DFT results

Crystal & Space group & Functional & Result \\
\hline
Bi$_{5}$SbS$_{3}$Te$_{6}$ & Cm & PET-OMAD-S+D3(BJ) (machine-learned potential) & cell volume (Z = 2) 869.0 Å³ \\
PbSn$_{2}$Se$_{3}$ & P$\bar{3}$m1 & r2SCAN & unit cell volume (6 atoms) 168.1 Å³; volume per atom 28.02 Å³ \\
Cu$_{3}$NbO$_{4}$ & I$\bar{4}$2m & r2SCAN & conventional cell volume (16 atoms) 197.6 Å³ \\
KHSO4·H2O & P1 & r2SCAN+rVV10 & cell volume V 123.2 Å³; number of formula units Z 1; volume per atom 12.32 Å³ \\
Ru$_{2}$Co & P$\bar{6}$2m & r2SCAN+rVV10 & volume of the conventional unit cell (Z = 2) 74.01 Å³; volume per atom 12.34 Å³ \\
Sr$_{3}$Ru$_{2}$O$_{9}$ & R$\bar{3}$m & r2SCAN & cell volume (hexagonal axes) 520.4 Å³; number of formula units Z 3 \\
Co$_{5}$Ge$_{2}$Si$_{3}$ & P4/mmm & PET-OMat-S (machine-learned potential) & cell volume V 115.3 Å³; number of formula units Z 1 \\
Ta$_{3}$Ag & Pm$\bar{3}$m & PBEsol & volume of the unit cell (4 atoms) 69.36 Å³; volume per atom 17.34 Å³ \\